Calculated properties

HSE06 gives the (101̄0) face of rubidium tungsten chloride (RbW₃Cl₉) (P3̄) (2 Cl termination above Cl, from the bulk band edges) a conduction band minimum below the vacuum level of 4.40 eV.
HSE06 predicts that the (101) face of zirconium vanadium oxide (ZrVO₄) (I4₁/a) (ZrO termination above O, from the bulk band edges) has a conduction band minimum below the vacuum level of 2.73 eV.
r²SCAN gives cation-ordered orthorhombic ZnTiN₂ (010) (ZnTiN₂ termination above ZnTiN₂, pattern: 1 of 2 that end so, from the bulk band edges) a conduction band minimum below the vacuum level of 2.14 eV.
r²SCAN+U predicts that the (100) face of titanium niobium oxide (TiNbO₄) (I4₁md) (O termination above TiNbO₂, from the bulk band edges) has a conduction band minimum below the vacuum level of 4.43 eV.
r²SCAN gives Ag₅VS₄F₂ (010) (Amm2) (Ag₂F termination above S, from the bulk band edges) a conduction band minimum below the vacuum level of 5.42 eV.
HSE06 gives KDy(SO₄)₂·H₂O (011) (P2₁/c) (H termination above 2 O (out of O₂H), a half-occupied layer of K₂O₂H₂, H (out of O₂H) and O, from the bulk band edges) (remark: 4f levels left out) a conduction band minimum below the vacuum level of 0.62 eV.
HSE06 predicts that BaSrNF (112̄0) (R3m) (BaSrNF termination above BaSrNF, from the bulk band edges) has a conduction band minimum below the vacuum level of -0.38 eV.
r²SCAN+rVV10 predicts that C₁₂H₁₂HoNaO₁₂ (021) (C222₁) (HO (out of CHO₂) termination above O, a half-occupied layer of O, CO (out of CHO₂) and C₂H₂, from the bulk band edges) (remark: 4f levels left out) has a conduction band minimum below the vacuum level of 4.06 eV.